Calculated properties

Compound, Space group, Functional, Result
Ca5FeO6, C2/m, r2SCAN+U, largest spin moment within a sphere 3.50 μB
orthorhombic Mn2SnS4, Cmmm, r²SCAN, largest spin moment within a sphere 4.33 μB; mean spin splitting in the top 1 eV of filled states 0.079 eV; mean spin splitting in the bottom 1 eV of empty states 0.26 eV; best other order less best altermagnet 0.6 meV per magnetic atom
cubic CrRh2Zn, Fm-3m, r²SCAN, largest spin moment within a sphere 2.62 μB
rhombohedral KCmTe2, R-3m, r2SCAN+rVV10, largest spin moment within a sphere 6.85 μB
Fe2Ir9Cu, P4/mmm, r²SCAN, largest spin moment within a sphere 3.20 μB
orthorhombic FeRu3, Pmm2, r²SCAN, largest spin moment within a sphere 2.80 μB
orthorhombic RbFe2Te3, Cmcm, r2SCAN+rVV10, largest spin moment within a sphere 3.20 μB; best other order less best altermagnet -7.0 meV per magnetic atom
tetragonal Sr2MnNbO6, I4/m, r2SCAN+U, largest spin moment within a sphere 3.30 μB; best other order less best altermagnet -0.9 meV per magnetic atom
GaCrF5, C2/c, r2SCAN+U, largest spin moment within a sphere 3.11 μB
RbMnScSe3, Cmcm, r2SCAN+rVV10, largest spin moment within a sphere 4.04 μB
monoclinic Na2SrNpBr8, P2/m, r2SCAN+U, largest spin moment within a sphere 2.99 μB
trigonal CoVAsO6, P-31c, r2SCAN+U, largest spin moment within a sphere 2.65 μB; mean spin splitting in the top 1 eV of filled states 0.023 eV; mean spin splitting in the bottom 1 eV of empty states 0.012 eV; best other order less best altermagnet 1.9 meV per magnetic atom
orthorhombic CsAuPuSe3, Cmcm, r2SCAN+rVV10, largest spin moment within a sphere 4.32 μB
Sc2ZrFe, Cmcm, r²SCAN, largest spin moment within a sphere 1.98 μB
Sc2Co5GaB2, P4/mbm, r²SCAN, largest spin moment within a sphere 0.55 μB
tetragonal EuAu2Si2, I4/mmm, r²SCAN, largest spin moment within a sphere 6.76 μB